crystal, space group, method, volume of the conventional unit cell [Å³], number of atoms in the cell
cubic Ca6SnSiNF, F-43m, LDA, 840.9, 40